Computed values

Ca4PdGa3 in #25 by r²SCAN -> reflectivity (450 nm) 51 %, reflectivity (550 nm) 59 %, reflectivity (633 nm) 59 %, reflectivity (650 nm) 59 %
MnWO3 in #148 by r²SCAN+U -> ab-plane hole mass 2.3 m_0, mh* along c 7.7 m_0
Co2UN2 in #99 by r²SCAN -> crystallographic density Dx 10.69 g/cm^3, formation energy with respect to competing phases 175 meV per atom, cohesive energy of the solid 5.66 eV atom⁻¹, D(EF) 0.56 per eV per atom
Rb2Li2RhO4 in #12 by r²SCAN -> electron m* (∥ b) 1.4 m_0, electron mass in a direction 8° away from the perpendicular to the b–c plane 1.7 m_0, electron m* at 8° relative to the c axis 10 m_0
FeCo4 in #166 by r²SCAN -> unscreened plasma frequency 7.32 eV, √⟨v_F²⟩ 5.67 ×10⁵ m/s, ρ0λ product 7.39 ×10⁻¹⁶ Ω m², minimum plasma frequency 7.25 eV, largest principal plasma frequency 7.44 eV, ρλ product along the best axis 6.93 ×10⁻¹⁶ Ω m²
Rb3Y2AcTe6 in #12 by r²SCAN+rVV10 -> number of electrons in occupied 4p states per Rb atom 6.0, centroid of the occupied Rb 4p PDOS (E_VBM = 0) -10.96 eV, number of electrons in occupied 4d states per Y atom 1.7, number of electrons in occupied 6d states per Ac atom 1.9, number of electrons in occupied 5f states per Ac atom 0.4, centroid of the occupied Ac 5f PDOS (E_VBM = 0) -2.26 eV
rock-salt ZrC in #225, (100) surface by r²SCAN (remark: on (100), N next to Zr, H to C and Zr) -> kinetic barrier to dissociation of surface-bound NH3 with the r2SCAN meta-GGA 0.87 eV, ΔE‡_diss from NH3(g) (r²SCAN) 0.09 eV, energy of the NH3 dissociation transition state with the r2SCAN functional 0.09 eV
amorphous Zn–In–O (24.2 at.% Zn, 20.6 at.% In and 55.2 at.% O) by r²SCAN+rVV10 (remark: a learned potential made the glass) -> constant-volume specific heat (harmonic approximation, 500 K) 0.474 J g⁻¹ K⁻¹, constant-volume specific heat (harmonic approximation, 600 K) 0.486 J g⁻¹ K⁻¹
CsClF6 in R-3m by HSE06 -> theoretical smallest direct gap 4.741 eV
R-3m CuRhO2(10-14)/Pm-3m SrTiO3(110) junction by r²SCAN+rVV10 -> shortest nearest-neighbour distance across the interface 1.78 Å
Ti4Si in #2 by r²SCAN -> magnetic moment 0.00 μ_B/atom
MgAlBO4 in Pnma, (121) surface, ending in O (out of Mg2BO3) over half a plane of O, 3 O, Mg2BO2 (out of Mg2BO3) and Al4B2O2, from the bulk band edges by HSE06 -> E_vac − E_VBM 9.06 eV